With r²SCAN, we obtain for orthorhombic FeReP [Pnma] a net magnetic moment per f.u. of 0.00 μ_B.
With rVV10, we obtain for monoclinic Fe₂I₅Br [Cm] (remark: doubtful: the run may have ended in a false, metastable or unconverged electronic or spin state; another spin order may be lower) a net magnetic moment per f.u. of 2.0 μ_B.
Calculations on trigonal Zr₂BBr₂ [P3̄m1] with PBE yield a net magnetic moment per f.u. of 0.00 μ_B.
With r2SCAN+rVV10, we obtain for tetragonal ThC₂O₆ [P4₂/nmc] a net magnetic moment per f.u. of 0.00 μ_B.
With PBE, we obtain for α-MnS [Fm-3m] (remark: not the ground state) a net magnetic moment per f.u. of 4.46 μ_B.
Calculations on hexagonal Fe₃As [P6₃/mmc] with HSE03 yield a net magnetic moment per f.u. of 8.73 μ_B.
With HSEsol, we obtain for monoclinic Al₂Zn₂Se₅ [Cc] a net magnetic moment per f.u. of 0.00 μ_B.
With r²SCAN, we obtain for cubic InHo₃As₄ [Pm3̄m] (remark: 4f moments left out) a net magnetic moment per f.u. of 0.00 μ_B.
With r²SCAN, we obtain for trigonal HfPd₂Se₂ [P3̄m1] a net magnetic moment per f.u. of 0.00 μ_B.
Calculations on VSe2O6 [P4cc] with r2SCAN+U yield a net magnetic moment per f.u. of 0.50 μ_B.
Calculations on tetragonal Zn₂AuRu [P4/mmm] with r²SCAN yield a net magnetic moment per f.u. of 0.26 μ_B.
Calculations on tetragonal Al₂Pt₅Er [I4/mmm] with r²SCAN (remark: 4f moments left out) yield a net magnetic moment per f.u. of 0.00 μ_B.
Calculations on tetragonal Co₂CaB₂ [I4/mmm] with r²SCAN yield a net magnetic moment per f.u. of 0.00 μ_B.
With r²SCAN, we obtain for orthorhombic mercuric chromate (HgCrO₄) [Cmcm] a net magnetic moment per f.u. of 0.00 μ_B.
Calculations on monoclinic MnAsSe₄ [C2/m] with r2SCAN+rVV10 yield a net magnetic moment per f.u. of 2.43 μ_B.
With WC, we obtain for monoclinic Fe₂As₂O₇ [C2/m] (remark: another spin order may be lower) a net magnetic moment per f.u. of 8.04 μ_B.